DFT results

| crystal | theory | remark | LO phonon at Γ [cm⁻¹] |
|---|---|---|---|
| delafossite CuCrO₂ | HSE06+D3 | the highest of several in any direction | 801 |